| Compound | Symmetry | Functional | Result |
|---|---|---|---|
| CaCoGe₂ | Cmcm | DFT (r2SCAN) | unit cell volume (16 atoms) 280.6 Å³; volume per atom 17.54 Å³ |
| Ti₂PSe₂ | P6₃/mmc | DFT (r2SCAN) | unit cell volume 199.1 Å³; number of atoms in the cell 10 |
| CaLaCd₂Si₂ | Imm2 | DFT (r2SCAN) | cell volume V 587.1 Å³; number of atoms in the cell 24; volume per atom 24.46 Å³ |
| HfMnRhNi | F4̄3m | WC | cell volume 232.6 Å³; number of atoms in the cell 16 |
| CrNbMoO₆ | C2/c | r2SCAN+U | unit cell volume 394.2 Å³; number of atoms in the cell 36 |
| Tl₂Sr(TeO₃)₂ | C2/m | r2SCAN+rVV10 | unit cell volume (Z = 2) 436.7 Å³ |
| α-hafnium metal | - | DFT-PBEsol | cell volume V 43.29 Å³; number of atoms in the cell 2 |
| Ho₃Mg₃PtIn₂ | P6̄2m | DFT (r2SCAN) | cell volume 212.6 Å³; number of formula units Z 1 |
| LaBi₂O₄Br | P4/mmm | DFT-PBEsol | unit cell volume (8 atoms) 144.2 Å³ |
| MnFe₂Co₃ | Cmmm | PET-OMat-S (machine-learned potential) | unit cell volume 139.9 Å³; number of formula units Z 2 |
| Gd2InSbO7 | Imma | DFT (r2SCAN) | unit-cell volume 579.5 Å³; number of atoms in the cell 44 |
| Rh₂Ga₂Ge | P3̄m1 | DFT (r2SCAN) | conventional cell volume 77.55 Å³; number of atoms in the cell 5 |
| tungsten mononitride | P6₃mc | optB88-vdW | unit cell volume (Z = 2) 47.53 Å³; volume per atom 11.88 Å³ |
| Hg₃Be₃Se₄Te₂ | P3m1 | hybrid DFT (HSE06) | unit cell volume (Z = 1) 296.8 Å³ |
| NbNi₂Zn | Fm3̄m | DFT (r2SCAN) | conventional cell volume 206.6 Å³; number of atoms in the cell 16 |
| Mo₈B₄H | P4̄2m | DFT (r2SCAN) | conventional cell volume 148.3 Å³; number of formula units Z 1 |
| Sn₄Ge₂HfSiO₁₆ | Fmmm | PET-OMat-S+D3(BJ) (machine-learned potential) | conventional cell volume (96 atoms) 1067 Å³ |
| Ru3NiSi4 | Pm | DFT-PBEsol | conventional cell volume 103.7 Å³; number of formula units Z 1 |
| trigonal elemental selenium | P3₂21 | HSE06+D3 | volume of the unit cell (3 atoms) 75.72 Å³ |
| Mg₂TiSiO₆ | R3 | rigid-ion Morse (force field) | cell volume (hexagonal axes, Z = 3) 297.1 Å³; volume per atom 9.904 Å³ |
| B₂NP | P3m1 | rev-vdW-DF2 | unit-cell volume (Z = 3) 132.2 Å³ |
| Ag₄Cu₃ | I4mm | PET-OMat-S (machine-learned potential) | unit cell volume (14 atoms) 213.3 Å³; volume per atom 15.24 Å³ |
| MoNbCN | C2/m | DFT-PBEsol | volume of the unit cell 168.6 Å³; number of formula units Z 4 |
| Na₁₃Cd₃ | Amm2 | r2SCAN+rVV10 | unit-cell volume 1007 Å³; number of atoms in the cell 32 |